DFT results

Formula & Space group & Functional & Calculated non-polar reference's band gap [eV] \\
\hline
MnSc2SnO6 & R3 & r²SCAN+U & 2.80 \\